Calculated properties

SrAu2Al2 (space group P4/nmm) by r2SCAN => Sr RMS displacement per axis at 0 K 0.043 angstrom, Au RMS displacement per axis at 0 K 0.037 angstrom, Al RMS displacement per axis at 0 K 0.055 angstrom
Al5C3N (space group P6_3mc) by r2SCAN (remark: signs depend on the cell's orientation) => d31 coefficient for second-harmonic generation 4.73 pm/V, d33 coefficient for second-harmonic generation -2.48 pm/V
podlesnoite (BaCa2(CO3)2F2), fluorine vacancy (V_F) by DD-RSH-CAM (remark: further charges may be stable) => (+/0) level relative to the valence band maximum 7.40 eV, (+/0) level's depth below the conduction band minimum 2.53 eV, (0/-) level relative to the valence band maximum 8.70 eV, (0/-) level's depth below the conduction band minimum 1.23 eV
MgGeAs2 (110) (I-42d)/AlInP2 (112) (P-4m2) [zincblende (110)] heterostructure, coincidence cell 2 by r2SCAN+rVV10 with dielectric-dependent hybrid r2SCAN band edges (remark: not checked against measurements) => VBO (MgGeAs2 − AlInP2) 0.33 eV, CBO (MgGeAs2 − AlInP2) -0.35 eV
MnV3S8 (space group P6_3mc) by r2SCAN => Mn-projected ⟨ω_ph⟩ 206 1/cm, V-projected ⟨ω_ph⟩ 205 1/cm, S-projected ⟨ω_ph⟩ 248 1/cm
Zr2Ni3Ga5 (space group Cmc21) by r2SCAN => ρλ along the worst axis 77.9 ×10⁻¹⁶ Ω m²
Ru4PtNi (space group P3m1) by PET-OMat-S (machine-learned potential) (remark: without LO-TO splitting) => highest-frequency Γ mode without LO–TO splitting 273 1/cm
Be(H2PO2)2 (space group P4_12_12), gallium incorporated on the beryllium sublattice (Ga_Be) by r2SCAN+rVV10 with HSE06 band edges => zero-phonon line energy E_ZPL for capture of a hole by the defect with charge 0 4.50 eV, relaxation energy E_rel (hole capture, initial charge 0) 2.07 eV, mean phonon energy E_ph for capture of a hole by the 0 charge state 55 meV, HR factor S, lower limit (h⁺ capture, charge state 0) 37.5, ΔE_b (classical, nonradiative hole capture, q = 0) 0.71 eV, peak photon energy emitted if hole capture by the 0 charge state is radiative 2.43 eV
KLiNpCl5 (space group C2/c) by HSE06 => theoretical minimum direct band gap 3.68 eV
CrFe3Rh6 (space group P2_1/m) by r2SCAN => heat of formation -0.11 eV per atom
Rb2Au2ThSe4 (space group C2/m) by r2SCAN+rVV10 => absolute value of eQV_zz/h at the thorium nucleus 1208 MHz, maximum thorium nuclear quadrupole resonance (NQR) frequency 343 MHz
CrPSe (space group P213) by r2SCAN => avg. Bader charge (Cr) 1.17 e, avg. Bader charge (P) -0.53 e, avg. Bader charge (Se) -0.64 e
Co3Ga (space group Pm-3m), +2% biaxial strain in the (001) plane by PBEsol+DMFT => long-time d-shell moment in the paramagnet (maximum over sites) 0.856 μB, instantaneous d-shell moment (maximum over sites) 1.598 μB, m*/m_band 2.353
Fr2NiI5 (space group I4mm) by r2SCAN+U+rVV10 => average volume per atom 45.5 Å^3/atom
Cu2ZnGeTeS3 (space group Cm), (20-1) facet, top layer Zn, then 2 S, from the bulk band edges by r2SCAN => surface EA 5.04 eV
CaB2S4 (space group Pbcn) by r2SCAN+SOC => spin-splitting energy ΔE (VB) 0.00 meV, linear-in-k valence-band spin-splitting parameter 0.00 eV Å, SOC-induced conduction-band spin splitting 0.00 meV, linear spin-splitting coefficient of the conduction band 0.00 eV Å